Calculated properties

When Be19SiO2N10 in P6_3/mmc is calculated with r2SCAN, the cell volume V is 458.9 Å³, the number of formula units Z is 2 and the volume per atom is 7.170 Å³. When AuSn3 in Pm-3m is calculated with AM05, the unit-cell volume (4 atoms) is 94.17 Å³. We ran PET-OMat-S (machine-learned potential) on Fe in Fm-3m and found that its volume of the conventional unit cell is 41.32 Å³, its number of atoms in the cell is 4 and its volume per atom is 10.33 Å³. We ran r2SCAN on La14MgBi in P4/mmm and found that its cell volume (16 atoms) is 569.9 Å³ and its volume per atom is 35.62 Å³. When CsRbSnBr3I3 in C2 is calculated with PBE, the cell volume is 756.8 Å³, the number of formula units Z is 2 and the volume per atom is 42.04 Å³. We ran MACE-MPA-0 (machine-learned potential) on Pb2BiNbO6 in C2/m and found that its cell volume is 311.1 Å³ and its number of atoms in the cell is 20. When Cs3MnFe2F9 in P63/mmc is calculated with PBE+U, the volume of the conventional unit cell (Z = 2) is 517.8 Å³. We ran PBE on TiB in Pnma and found that its cell volume V (8 atoms) is 85.28 Å³. We ran r2SCAN on KAuCl2 in C2/m and found that its unit cell volume is 300.6 Å³ and its number of atoms in the cell is 8. We ran PBEsol on Ti5In3 in P6_3/mcm and found that its volume of the conventional unit cell is 296.5 Å³ and its number of formula units Z is 2. When NiSeO3 in Pnma is calculated with PBE, the unit-cell volume (20 atoms) is 224.4 Å³. We ran r2SCAN+rVV10 on Cs2GdErTe4 in P-3m1 and found that its volume of the conventional unit cell is 309.6 Å³ and its number of atoms in the cell is 8. We ran GFN1-xTB (tight binding) on Nb2Mo2SSe7 in P3m1 and found that its unit cell volume (12 atoms) is 221.3 Å³ and its volume per atom is 18.44 Å³. When rock-salt TaN is calculated with PBE, the unit cell volume (Z = 4) is 86.11 Å³. When monoclinic PbTeO3 is calculated with r2SCAN, the unit-cell volume (120 atoms) is 2183 Å³. We ran MACE-MPA-0 (machine-learned potential) on MgGa2Si2 in I4/mmm and found that its unit cell volume is 186.8 Å³, its number of formula units Z is 2 and its volume per atom is 18.68 Å³. When Ag2O3 in Fdd2 is calculated with r2SCAN, the cell volume is 499.7 Å³ and the number of formula units Z is 8. When B1 BaSe is calculated with PBEsol, the unit cell volume is 281.0 Å³ and the number of atoms in the cell is 8. When Pt3PdSi4 in Pm is calculated with PET-OMat-S (machine-learned potential), the unit-cell volume is 122.1 Å³, the number of formula units Z is 1 and the volume per atom is 15.26 Å³. We ran TM on Zr2Sn in P4/nmm and found that its unit cell volume (Z = 2) is 135.4 Å³. When CdSn3Te4 in P4/mmm is calculated with AM05, the unit-cell volume is 241.4 Å³ and the number of atoms in the cell is 8. When T2-MgAl2C2 in P-3m1 is calculated with PBE+D3(BJ), the unit cell volume (Z = 1) is 56.29 Å³. We ran rVV10 on Sr2P in R-3m and found that its unit-cell volume (hexagonal axes, Z = 3) is 374.4 Å³. When SnGe4S2Te3 in R3m is calculated with PET-OMAD-S (machine-learned potential), the unit cell volume (hexagonal axes) is 728.9 Å³ and the number of atoms in the cell is 30.